Q: What does HSE06 hybrid DFT give for W2Cu3O8 (P-1)?
A: The computed band gap is 1.57 eV.

Task: estimate the HSE06 hybrid DFT result for C10H18N4O3 (Cmcm).
Answer: computed band gap 3.86 eV

Q: What does HSE06 hybrid DFT give for NaBaPO4 (P3m1)?
A: The computed band gap is 6.49 eV.

Task: estimate the HSEsol result for Cd3MgSeTe3 (P3m1).
Answer: computed band gap 1.29 eV